* As$_3$Be$_4$K (space group P4/mmm): BEEF-vdW hole mass (harmonic mean over directions) 0.271 m_e, shear modulus (Hill average) 29.49 GPa, Young's modulus (Hill average) 73.17 GPa, elastic constant C11 137.5 GPa, elastic constant C12 4.85 GPa
* TlMgRhI6 (space group P312): HSE density 5.123 g/cm³, mean distance to the nearest neighbour 2.800 Å, lattice constant a 7.269 Å, lattice constant c 7.741 Å, mean distance from the Mg site to its 6 nearest neighbours 2.900 Å